DFT results

1. tetragonal CrMn₂BSi (space group I4/mcm, No. 140): GGA-PBE unit cell volume (Z = 4) 223.8 Å³, volume per atom 11.19 Å³
2. orthorhombic Tl₄Se₃S (space group Fmm2, No. 42): r²SCAN cell volume 920.7 Å³, number of formula units Z 4
3. orthorhombic KNbO₃ (space group Amm2, No. 38): MS2 unit cell volume 132.6 Å³, number of atoms in the cell 10
4. MoRh2Al (space group P4/mmm): GGA-PBEsol cell volume (4 atoms) 54.77 Å³
5. wurtzite ZnO: r²SCAN unit cell volume (4 atoms) 47.51 Å³
6. monoclinic SnPb₄SeTe₄ (space group C2/m, No. 12): GGA-PBEsol volume of the unit cell 637.7 Å³, number of formula units Z 2
7. Y2PdGe (space group Amm2): MACE-MPA-0 (machine-learned potential) unit cell volume (Z = 2) 185.2 Å³, volume per atom 23.14 Å³
8. Au2CuIn (space group P3m1): PET-OMAD-S (machine-learned potential) unit cell volume (Z = 1) 67.83 Å³
9. tetragonal PtNiAl₂ (space group I4̄m2, No. 119): HSE unit cell volume (8 atoms) 105.5 Å³
10. orthorhombic Ba₂TiSnO₆ (space group Amm2, No. 38): PBEsol+U unit cell volume (20 atoms) 271.4 Å³, volume per atom 13.57 Å³
11. rhombohedral CsNS₃ (space group R3m, No. 160): PET-MAD-S 1.6 (machine-learned potential) volume of the unit cell (hexagonal axes) 439.8 Å³, number of atoms in the cell 15
12. Ba (space group Im-3m): revPBE+D3 cell volume V (2 atoms) 121.6 Å³
13. tetragonal Mn₄NiGe (space group P4/mcc, No. 124): GGA-PBE conventional cell volume (12 atoms) 160.6 Å³
14. rhombohedral Mo₂AlC (space group R3̄m, No. 166): LDA unit cell volume (hexagonal axes, 12 atoms) 156.2 Å³, volume per atom 13.02 Å³
15. rhombohedral Ag₄Cu (space group R3̄m, No. 166): GGA-PBEsol unit cell volume (hexagonal axes, Z = 3) 235.3 Å³, volume per atom 15.68 Å³
16. Sb4Al3P6As (space group R3m): GGA-PBEsol volume of the conventional unit cell (hexagonal axes, 42 atoms) 1131 Å³